beryllium silicon nitride (120) (Pna2_1)/cadmium diarsenide (110) (I4_122) by r2SCAN+rVV10 with HSE06 band edges => band offset VBM(film) − VBM(substrate) -2.32 eV, band offset CBM(film) − CBM(substrate) 3.28 eV
cubic MgCo (Fd-3m, #227), neutral Co_i defect, 24-atom cell by r2SCAN => density of states within about 0.4 eV of the Fermi energy 0.784 states/eV per atom, DOS spin polarization near EF -54.78 %, total magnetization of the cell 19.56 μB, largest single-site spin moment (m_max) 1.946 μB
tetragonal CaAuAl (P4/nmm, #129) by r2SCAN => reflectance at 450 nm 62 %, reflectance at 550 nm 58 %, reflectance at 633 nm 55 %, reflectance at 650 nm 55 %
orthorhombic BaMgAl2Si (Imm2, #44) by SCAN => density of states within about 0.2 eV of the Fermi energy 0.259 states/eV per atom
tetragonal La2AgGa (P4/mmm, #123) by r2SCAN => reflectance at 450 nm 55 %, reflectance at 550 nm 59 %, reflectance at 633 nm 63 %, reflectance at 650 nm 63 %
orthorhombic ZrTi5Ni6 (Cmmm, #65) by r2SCAN => magnetization M 0.00 μ_B/atom
orthorhombic Cs2PdBrCl3 (Amm2, #38) by r2SCAN+rVV10 => mean Bader atomic volume of cesium 37.3 Å3, mean Bader atomic volume of palladium 24.2 Å3, mean Bader atomic volume of bromine 38.6 Å3, mean Bader atomic volume of chlorine 32.0 Å3
trigonal Ir7Ni2 (P-31m, #162) by PBEsol => lowest ω_opt(Γ) (< 0 if imaginary) 86.19 cm-1
triclinic C12H12Br2CdN2O2 (P-1, #2) by r2SCAN+rVV10 => abs(CQ) for Br 134 MHz, highest NQR transition frequency for Br 69.1 MHz
rhombohedral Si2O4Se (R-3m, #166) by r2SCAN => magnetization M 0.00 μ_B/atom
ZrSn5O3 (P31m) by vdW-DF2 (remark: doubtful) => density of states within about 0.2 eV of the Fermi energy 0.546 states/eV per atom
Ca2MnRhO6 (P21/m) by r2SCAN+U => n(Mn 3d) per atom summed over filled states 4.8, manganese 3d band centre (filled states only, Fermi level at zero) -4.53 eV, n(Rh 4d) per atom summed over filled states 6.9, rhodium 4d band centre (filled states only, Fermi level at zero) -3.60 eV, n(O 2p) per atom summed over filled states 5.1, oxygen 2p band centre (filled states only, Fermi level at zero) -3.26 eV
GdAgOSe (P4bm) by r2SCAN => calculated smallest direct gap 1.82 eV
tetragonal CaMgRh2Ge2 (P4mm, #99) by r2SCAN => mean imaginary dielectric constant ε₂ due to interband transitions at wavelengths of 800 to 2500 nm 23
hexagonal UHBr2 (P6_3/mmc, #194) by r2SCAN+rVV10 shifted to the HSE06 gap => ordinary refractive index at 589 nm 2.48, refractive index along the c axis at 589 nm 2.16
tetragonal NaAg2AcF8 (I422, #97) by r2SCAN => electric field gradient Vzz at Na 0.005 ×10²¹ V/m², EFG asymmetry parameter η at the Na site 0.00, abs(CQ) for Na 0.013 MHz, highest NQR transition frequency for Na 0.006 MHz, electric field gradient Vzz at Ag -10.2 ×10²¹ V/m², EFG asymmetry parameter η at the Ag site 0.17